Calculated properties

Within r²SCAN, Ti2Ni4Pd5Al (space group P4/mmm) is found to have a magnetic moment per atom of 0.00 μ_B/atom.
MnPd5Ga (space group P4/mmm) was studied in r²SCAN, where its second-order elastic constant C11 equals 198 GPa, its second-order elastic constant C12 equals 110 GPa, its second-order elastic constant C13 equals 140 GPa, its second-order elastic constant C33 equals 175 GPa, its second-order elastic constant C44 equals 69.0 GPa and its second-order elastic constant C66 equals 65.9 GPa.
SO2 (space group Aea2) was studied in MACE-MPA-0 (machine-learned potential) (remark: doubtful: it includes the strain energy of another functional's geometry), where its enthalpy of formation equals -1.21 eV per atom.
Within AFQMC on the volume (with the RPA's size correction), BaMg2O3 (space group Immm) is found to have a B0 (AFQMC) of 111.5 GPa, an equilibrium volume V0 from auxiliary-field QMC of 13.26 Å3/atom and a volume correction ΔV/V from AFQMC of 0.3 %.